We ran r2SCAN meta-GGA on Ca2AuSb in P4/mmm, No. 123 and found that its cell volume is 104.5 Å³ and its number of atoms in the cell is 4.

We ran r2SCAN meta-GGA on KAgSe in P4/nmm, No. 129 and found that its unit-cell volume is 156.3 Å³ and its number of formula units Z is 2.

We ran r2SCAN meta-GGA on YTiGe in P4/nmm, No. 129 and found that its unit-cell volume (Z = 2) is 126.4 Å³.

When In3Se2 in R-3m, No. 166 is calculated with DFT (PBEsol), the conventional cell volume (hexagonal axes, 15 atoms) is 388.9 Å³.